First-principles data

## PbGe (space group P3m1)
BLYP results
volume of the unit cell (Z = 3): 207.7 Å³

## B2 MgAu (space group Pm-3m)
revPBE results
volume of the unit cell: 37.03 Å³
number of formula units Z: 1

## CsAg2PS4 (space group Ama2)
r2SCAN+rVV10 results
volume of the unit cell: 785.3 Å³
number of formula units Z: 4
volume per atom: 24.54 Å³

## Ag2O3 (space group Pn-3m)
LDA results
volume of the unit cell (Z = 2): 120.4 Å³

## SnGeSi2O8 (space group P1)
PET-MAD-S 1.6 (machine-learned potential) results
volume of the unit cell: 182.7 Å³
number of formula units Z: 1

## defect chalcopyrite HgGa2Se4
GGA-PBEsol results
volume of the unit cell: 354.6 Å³
number of atoms in the cell: 14
volume per atom: 25.33 Å³

## Mn3Ir5 (space group Cmmm)
r²SCAN results
volume of the unit cell: 220.3 Å³
number of atoms in the cell: 16

## K4Cu3Ag (space group Pmm2)
HSEsol+SOC results
volume of the unit cell (Z = 1): 264.6 Å³

## Pt15HgSi24 (space group P3m1)
r²SCAN results
volume of the unit cell: 646.4 Å³
number of formula units Z: 1
volume per atom: 16.16 Å³

## BeCuGaTe3 (space group Cm)
SevenNet-0+D3(BJ) (machine-learned potential) results
volume of the unit cell (Z = 2): 300.5 Å³

## RbBi4Se7 (space group C2/m)
r2SCAN+rVV10 results
volume of the unit cell: 1565 Å³
number of atoms in the cell: 48
volume per atom: 32.60 Å³

## CoPdNi2 (space group P4/mmm)
LDA results
volume of the unit cell: 44.82 Å³
number of atoms in the cell: 4
volume per atom: 11.21 Å³